r2SCAN gives ordered W₀.₄Mo₀.₆ in I4/mmm a conventional cell volume of 157.4 Å³ and a number of atoms in the cell of 10.

HSE12s gives CuSnPTe in R3m a conventional cell volume (hexagonal axes) of 309.1 Å³ and a number of formula units Z of 3.

r2SCAN gives ZrO₂ in C2/m a conventional cell volume of 357.1 Å³ and a number of formula units Z of 8.

PBEsol gives SrCuCl4 in I4/mcm (remark: not the ground state) a cell volume V of 578.2 Å³ and a number of atoms in the cell of 24.

r2SCAN+rVV10 predicts that CuAu-ordered Ga₀.₅Al₀.₅As in P4̄m2 has a unit cell volume of 90.50 Å³ and a number of atoms in the cell of 4.

r2SCAN+rVV10 gives Li₂C₂O₄·10H₂O in P1̄ a cell volume V of 296.4 Å³, a number of formula units Z of 1 and a volume per atom of 7.800 Å³.

r2SCAN gives Na₂BaThF₈ in C2 a unit cell volume (Z = 2) of 390.2 Å³ and a volume per atom of 16.26 Å³.

PBEsol predicts that La2Ni3Pd3Au in Cm has a volume of the conventional unit cell of 302.8 Å³, a number of formula units Z of 2 and a volume per atom of 16.82 Å³.

PET-OMat-S (machine-learned potential) gives A15 Nb₃Si in Pm3̄n a unit-cell volume of 134.8 Å³ and a number of formula units Z of 2.

PBEsol+D3(BJ)-ATM gives RuRh in P4/mmm a volume of the conventional unit cell of 26.37 Å³ and a number of atoms in the cell of 2.

PBE+U predicts that RbGdZnF6 in P21/m has a volume of the unit cell (Z = 2) of 295.7 Å³.

r2SCAN predicts that langbeinite (K₂Mg₂(SO₄)₃) has a unit cell volume (76 atoms) of 972.0 Å³.

PBE+U gives Ba₄SrV₅O₁₅ in P1 a unit cell volume of 334.5 Å³ and a number of atoms in the cell of 25.

BLYP predicts that Ge-I has a unit cell volume (8 atoms) of 205.6 Å³ and a volume per atom of 25.70 Å³.

r2SCAN+rVV10 gives Li₃SbNi₂O₆ in C2/m a unit-cell volume of 220.9 Å³ and a number of atoms in the cell of 24.

r2SCAN predicts that Pb2DyNbO6 in R3 has a unit cell volume (hexagonal axes, 30 atoms) of 441.9 Å³ and a volume per atom of 14.73 Å³.